Calculated properties

Valence-band holes in HgCuAgGeS$_4$ in I$\bar{4}$ was studied in r2SCAN+SOC (remark: The undoped crystal's own electrons and holes change the coefficient by 10 μV/K or more up to 10¹⁸ per cm³ at 300 K, up to 10¹⁹ at 600 K and up to 10²⁰ at 900 K, and the second set's often at heavier doping and lower temperature too. Those values, of which some even have their sign reversed, hang on the gap, and on giving electrons and holes the same relaxation time. r2SCAN usually makes a gap too narrow. HSE06 gives these bands a gap of 1.03 eV), where its Seebeck coefficient at 300 K (doping 1e+18 per cm³) equals 552 μV/K, its Seebeck coefficient at 300 K (doping 1e+19 per cm³) equals 375 μV/K, its Seebeck coefficient at 300 K (doping 1e+20 per cm³) equals 206 μV/K and its Seebeck coefficient at 300 K (doping 1e+21 per cm³) equals 81 μV/K.
Electrons in the conduction band of Ag$_6$SrF$_8$ in R$\bar{3}$ was studied in HSE06+SOC, where its Seebeck coefficient at 300 K (doping 1e+18 per cm³) equals -434 μV/K, its Seebeck coefficient at 300 K (doping 1e+19 per cm³) equals -241 μV/K and its Seebeck coefficient at 300 K (doping 1e+20 per cm³) equals -85 μV/K.